First-principles data

BeV2Ta3Si3 (Pnma, no. 62), isolated Cu solute atom by r2SCAN → change in supercell volume due to one Cu atom 4.2 Å³